Q: What does r2SCAN give for Bi2 O6 W1 [C2/m]?
A: The magnetic moment per formula unit is 0.00 μB.

Q: What does r2SCAN give for F2 Lu3 O3 P1 Zn1 [R-3m]?
A: The magnetic moment per formula unit is 0.00 μB.

Q: What does HSE06+D3(BJ) give for I4 Mg1 V1 [R-3m]?
A: The magnetic moment per formula unit is 3.0 μB.

Q: What does r2SCAN+U give for As2 Mn2 O9 Ra1 [C2] (remark: the magnetic order is undecided)?
A: The magnetic moment per formula unit is 8.00 μB.

Q: What does r2SCAN+U give for Li1 O6 Ru1 Ti1 Zn1 [R3]?
A: The magnetic moment per formula unit is 0.00 μB.

Task: estimate the r2SCAN result for Ti2WN2 [P4/nmm].
Answer: magnetic moment per formula unit 0.00 μB

Q: What does PBEsol+SOC give for Br1 Ca2 Cr1 O3 [P4/nmm] (remark: not the ground state)?
A: The magnetic moment per formula unit is 3.00 μB.

Q: What does r2SCAN give for Ba3 Hf1 O5 [P4/nmm]?
A: The magnetic moment per formula unit is 0.00 μB.

Task: estimate the r2SCAN result for GaGdO3 [Cmcm] (remark: another spin order may be lower).
Answer: magnetic moment per formula unit 7.0 μB

Task: estimate the r2SCAN result for HfTlPb [P4/nmm].
Answer: magnetic moment per formula unit 0.00 μB

Q: What does r2SCAN give for Li2 O4 Sr1 Ti1 [Ama2]?
A: The magnetic moment per formula unit is 0.00 μB.

Task: estimate the r2SCANh result for Cr2 F9 [P1].
Answer: magnetic moment per formula unit 3.00 μB

Task: estimate the r2SCAN result for VFe5Al2 [I4/mmm].
Answer: magnetic moment per formula unit 10.81 μB

Q: What does r2SCAN give for CuZn4P3 [Cm]?
A: The magnetic moment per formula unit is 0.00 μB.

Task: estimate the r2SCAN+D4 result for Sb9 Te4 [R-3m].
Answer: magnetic moment per formula unit 0.00 μB

Q: What does HSE06 give for Co4 Nb1 Rh1 [F-43m]?
A: The magnetic moment per formula unit is 7.77 μB.